Calculated properties

Task: estimate the PET-MAD-S 1.6 (machine-learned potential) result for Mg₂Ag₃PdAl₄ [P1, triclinic] (remark: doubtful).
Answer: cell volume V 170.6 Å³ and number of atoms in the cell 10

Q: What does MACE-MPA-0 (machine-learned potential) give for NbAlN [P31m, trigonal]?
A: The cell volume V (Z = 3) is 109.5 Å³.